Calculated properties

PBEsol+DMFT run on cubic Al2MnV (space group F-43m) finished: largest lasting moment of a d shell in the paramagnet = 0.107 μB, largest instantaneous moment of a d shell = 1.964 μB
r2SCAN+rVV10 shifted to the HSE06 gap run on tetragonal RuCs2Br6 (space group I4/mmm) finished: refractive index at long wavelengths = 2.08, electronic permittivity = 4.32, refractive index at 589 nm = 2.28, birefringence at long wavelengths = 0.093, birefringence at 589 nm = 0.174, onset of direct absorption at 1 per μm = 2.59 eV
r²SCAN run on full-Heusler TiRu2Ge finished: energy of formation = -0.76 eV per atom
r2SCAN+rVV10 run on orthorhombic CdNa4O3 (space group Imm2), (101) facet finished: surface energy = 0.60 J/m²
r²SCAN run on monoclinic SnAg3Sr2 (space group Cm) finished: states at Fermi level with spin-orbit coupling = 0.44 per eV per atom
vdW-DF3-opt2 run on tetragonal SnHgPb2Te4 (space group P4mm) finished: volume = 32.3 Å³ per atom
r2SCAN+rVV10 run on C16H15NOS (space group P1) finished: mean electron mass = 3.50 electron masses
r²SCAN run on monoclinic Ba4PI4Br (space group C2/m), (100) plane strained biaxially by +0.8% (remark: without LO-TO splitting) finished: top optical phonon = 200 cm⁻¹
r²SCAN run on PuO2 (space group Fm-3m), (331) surface, ending in O over Pu, from the bulk band edges finished: surface electron affinity = 3.47 eV
r²SCAN run on O1-TiLiS2 finished: permittivity at 633 nm (ε1) = 6.0, permittivity at 633 nm (ε2) = 0.77
r2SCAN with HSE06 band edges run on rhombohedral CaSiB2O6 (space group R-3), Ho incorporated on the Ca sublattice (HoCa) (remark: 4f levels left out) finished: transition level above valence band (+1/0) = 6.69 eV, transition level below conduction band (+1/0) = 1.16 eV, transition level above valence band (0/-1) = 6.78 eV, transition level below conduction band (0/-1) = 1.07 eV, transition level above valence band (-1/-2) = 7.24 eV, transition level below conduction band (-1/-2) = 0.61 eV
r2SCAN+SOC run on trigonal Ta3TeI4Cl3 (space group P3m1) finished: valence spin splitting = 45 meV, conduction spin splitting = 5 meV, conduction spin splitting coefficient α = 0.13 eV Å
r²SCAN run on tetragonal HgPb2SeTe2 (space group I4/mmm) finished: volume = 32.3 Å³ per atom
r²SCAN run on orthorhombic MnZrSi (space group Pnma) finished: mean Bader basin volume (Zr) = 14.6 Å³, mean Bader basin volume (Mn) = 14.0 Å³, mean Bader basin volume (Si) = 20.1 Å³
r²SCAN run on Ba4AuIn2 (space group I4/mmm) finished: reflectance (450 nm) = 48 %, reflectance (550 nm) = 47 %, reflectance (633 nm) = 55 %, reflectance (650 nm) = 56 %
r²SCAN run on tetragonal In6ZrLa (space group P4/mmm) finished: reflectance (450 nm) = 62 %, reflectance (550 nm) = 67 %, reflectance (633 nm) = 65 %, reflectance (650 nm) = 65 %
r2SCAN+U run on trigonal GaNiAgF6 (space group P-31c) finished: percent change of axes for 1 percent of volume (a) = 0.09, percent change of axes for 1 percent of volume (c) = 0.83
HSE run on triclinic Nb3Ba7O15 (space group P1) finished: electronic permittivity = 3.96, refractive index = 1.99, birefringence = 0.088, reflectance below the gap = 0.109, electronic polarisability = 49.4 Å³ per formula unit
r²SCAN run on Sc3ZrPd2 (space group P4/mmm) finished: calculated band gap = 0.00 eV
r²SCAN run on triclinic AgTl2LiF8 (space group P-1) finished: field gradient Vzz (Li) = -0.29 ×10²¹ V/m², field gradient's asymmetry (Li) = 0.71, quadrupole coupling size (Li) = 0.285 MHz, highest NQR line (Li) = 0.154 MHz, field gradient Vzz (Tl) = -11.1 ×10²¹ V/m², field gradient's asymmetry (Tl) = 0.94
r²SCAN run on tetragonal RhMg2 (space group I4/mmm) finished: resistivity at 300 K = 6.1 μΩ cm
r²SCAN run on tetragonal Zn2FeZr3 (space group P4/mmm) finished: states at the Fermi level per eV per atom of its element (Zr 4d) = 0.74, states at the Fermi level per eV per atom of its element (Fe 3d) = 0.54, states at the Fermi level per eV per atom of its element (Zn 3d) = 0.012
r2SCAN+U run on triclinic Cr9P8O32 (space group P-1) finished: electrons per atom (filled shells, Cr 3d) = 4.1, band centre from the Fermi level (filled shells, Cr 3d) = -3.31 eV, electrons per atom (filled shells, P 3p) = 1.0, band centre from the Fermi level (filled shells, P 3p) = -7.51 eV, electrons per atom (filled shells, O 2p) = 5.0, band centre from the Fermi level (filled shells, O 2p) = -5.39 eV
r²SCAN run on Hf3VFe4 (space group P4/mmm) finished: unscreened plasma energy of free electrons = 4.07 eV, least unscreened plasma energy over polarisations = 3.65 eV, lowest plasmon = 16.11 eV, sunlight absorbed by an opaque piece = 45 %, daylight through a 10 nm film = 22 %, width of hyperbolic range = 0.00 eV